Calculated properties

CoNiO3 (space group R-3) by HSE06 => heat of formation -1.11 eV per atom
Cu2CdGeTe3S (space group Cm), Cd monovacancy by r2SCAN+rVV10 with HSE06 band edges => (-/0) thermodynamic transition level above the valence band edge 0.03 eV, (-/0) thermodynamic transition level below the conduction band edge 0.73 eV, (2-/-) thermodynamic transition level above the valence band edge 0.11 eV, (2-/-) thermodynamic transition level below the conduction band edge 0.65 eV
Ir3Al3Si (space group R-3m), on the lattice of Co3Al3Si by PET-OMat-S (machine-learned potential) => bulk modulus B0 426 GPa
defect chalcopyrite ZnAl2Se4 by r²SCAN => Fröhlich α (electrons) 0.528, polaron binding energy for electrons 20 meV, polaron-renormalized electron effective mass 0.24 m0, hole Fröhlich coupling constant 1.33, binding energy of the hole polaron 50 meV
Sr3Ni2Al7 (space group R-3m) by r²SCAN => colour parameter L* 76, a* value 1, b* (CIELAB color) 0.00, chroma C* 1
HfZr2S3Se3, sheet by PBEsol => ionization energy 5.78 eV
Ta3B4/Si(111) by r2SCAN with HSE06 band edges (remark: this method failed its lab check) => φBn 0.43 eV, φBp 0.69 eV
amorphous Te43As32Si25 by r2SCAN with HSE06's shift (remark: a learned potential made the glass; this method failed a lab check: Tauc gap, between like materials) => calculated optical band gap Eg from the Tauc plot 0.914 eV
In2Al3P4Sb (space group R3m) by PBEsol => conduction-band effective mass 0.12 m0
V5MnFe4 (space group P4/mmm), -1.5% (001) biaxial strain by PBEsol => net magnetic moment μ 0.28 Bohr magnetons per atom
K2Cd2OSe2 (space group C2/m), biaxially strained by +3% in the (010) plane, cell otherwise fixed by PBEsol => lowest zone-centre optic mode frequency (negative when imaginary) 58.10 cm-1
KTl(CN)4 (space group I4_1/a) by r²SCAN => heat of formation 0.34 eV per atom
NaLiZnH4 (space group Cmcm) by r2SCAN shifted to the HSE06 gap => direct absorption edge (α = 1 μm⁻¹) 5.12 eV, calculated energy difference ΔE (absorption onset minus band gap) 0.42 eV, direct absorption edge (α = 10 μm⁻¹) 5.53 eV, α at 589 nm (direct transitions only) 0.00 per μm, ideal solar cell efficiency for a 0.5 μm thick absorber with direct absorption only 0.0 %
ScTiPt2Cu2Al2 (space group P-4m2) by r²SCAN => density of states at the Fermi energy including spin-orbit interaction 0.47 per eV per atom, E_coh with spin-orbit coupling 5.05 eV per atom
Y3MnAl3Ge2 (space group P-62m) by PET-OMat-S (machine-learned potential) (remark: not the ground state) => average volume per atom 19.7 Å³/atom
Cs9Tl4O3 (space group I23) by r²SCAN => mass density 5.54 g cm⁻³
Sc2MoAl2Ga (space group C2/m) by PET-OMAD-S (machine-learned potential) => transverse acoustic velocity vT in polycrystalline form 3.286 km/s, Debye temperature ΘD from the average sound velocity 419.9 K
Li2GeO3 (space group Cmc2_1), positive charge carriers (holes) by HSE06+SOC => thermopower at room temperature for a doping level of 1e+18 cm⁻³ 767 uV/K, thermopower at room temperature for a doping level of 1e+19 cm⁻³ 569 uV/K, thermopower at room temperature for a doping level of 1e+20 cm⁻³ 373 uV/K, thermopower at room temperature for a doping level of 1e+21 cm⁻³ 193 uV/K
Ca5Sn2As6 (space group Pbam), Ca-on-Sn antisite defect by r2SCAN+rVV10 with HSE06 band edges (remark: further charges may be stable) => (-/0) thermodynamic transition level above the valence band edge 0.27 eV, (-/0) thermodynamic transition level below the conduction band edge 0.53 eV, (2-/-) thermodynamic transition level above the valence band edge 0.29 eV, (2-/-) thermodynamic transition level below the conduction band edge 0.51 eV
HfTa2Ir9 (space group P4/mmm) by r²SCAN => average volume of hafnium atoms by Bader partitioning 10.8 Å3, average volume of tantalum atoms by Bader partitioning 11.1 Å3, average volume of iridium atoms by Bader partitioning 16.3 Å3
CoSbS3 (space group Pnma) by r²SCAN => hull distance 36 meV per atom, atomisation energy per atom 3.60 eV per atom, mass density 4.87 g cm⁻³, formation enthalpy with spin-orbit coupling -0.370 eV per atom
La4RuRh2 (space group C2/m) by r²SCAN => absorption cross section per particle volume (C_abs/V) for a small sphere immersed in water, 400 to 700 nm 11 μm²/μm³, absorption cross section per particle volume (C_abs/V) for a small sphere immersed in water, 700 to 1350 nm 4.3 μm²/μm³
Ca4MnF10 (space group R-3m) by r2SCAN+U => conduction-band effective mass 0.78 m0
CuNiGe4 (space group R-3m) by revTPSS => DOS within ~0.2 eV of EF 0.363 states/eV per atom